Simulation summary

- Ag3F7Ru in Cm: r2SCAN hole mass (at 4° from a) 3.4 m_e, hole mass (along b) 4.2 m_e, hole mass (at 4° from the normal to the ab plane) 20 m_e